First-principles data

At the LDA level, Zr2Co2Ag in #127 shows a cell volume V of 153.5 Å³ and a number of atoms in the cell of 10.
At the r2SCAN level, MnCo2S4 in #2 (remark: not the ground state; doubtful: it relaxed to a cell whose proportions differ from the given one's by over 8%) shows a cell volume V (Z = 1) of 110.0 Å³.
At the PBEsol level, MgCo6P4 in P-6m2 shows a cell volume V (11 atoms) of 121.1 Å³ and a volume per atom of 11.01 Å³.
At the r2SCAN level, RuIrGa2 in #123 shows a cell volume V (4 atoms) of 54.55 Å³ and a volume per atom of 13.64 Å³.